Simulation summary

Mg8RhAu2 [C2/m, no. 12] was studied in DFT-r2SCAN, where its bulk modulus equals 64 GPa.
Within r²SCAN+D3(BJ)-ATM, the (10-10) facet of MgSc2SnO6 [P-3m1, no. 164] (11.6 Å slab) is found to have a surface electron affinity of 3.54 eV.
Electrons in Y4AgBiS8 [R3m] was studied in HSE06+SOC, where its Seebeck coefficient at 300 K (doping 1e+18 per cm³) equals -510 μV/K, its Seebeck coefficient at 300 K (doping 1e+19 per cm³) equals -316 μV/K, its Seebeck coefficient at 300 K (doping 1e+20 per cm³) equals -146 μV/K and its Seebeck coefficient at 300 K (doping 1e+21 per cm³) equals -53 μV/K.
Within MACE-MPA-0 (machine-learned potential), Ti8TaWCo6 [I4/mmm, no. 139] is found to have a volume of 14.0 Å³/atom.
Within r²SCAN+rVV10, Ba4P2O [Cmce, no. 64] is found to have a field gradient Vzz (P) of -2.40 ×10²¹ V/m², a field gradient's asymmetry (P) of 0.23, a field gradient Vzz (O) of 4.26 ×10²¹ V/m², a field gradient's asymmetry (O) of 0.05, a quadrupole coupling size (O) of 2.64 MHz and a highest NQR line (O) of 0.791 MHz.
Within DFT-r2SCAN, BiCuSeO [P4/nmm, no. 129] ((001)-plane biaxial strain: -0.75%) (remark: without LO-TO splitting) is found to have a highest zone-center phonon frequency of 429 cm-1.
Er2MoO5 [C2/m, no. 12] was studied in DFT-HSE06 (remark: 4f levels left out), where its calculated band gap equals 1.24 eV.
Within r²SCAN+rVV10 shifted to the HSE06 gap, PtN2Se2 [C2/m, no. 12] is found to have a calculated onset above band gap of 0.27 eV, an onset of direct absorption at 10 per μm of 2.28 eV, a direct absorption at 589 nm of 0.00 per μm and an efficiency of an ideal solar cell 0.5 μm thick by direct absorption of 15.0 %.